Computed values

With PBEsol+DMFT, we obtain for 2H-vanadium(IV) selenide [P6$_3$/mmc, hexagonal] a largest lasting moment of a d shell in the paramagnet of 0.598 μB, a largest instantaneous moment of a d shell of 1.867 μB and a mass enhancement of the quasiparticles of 1.637.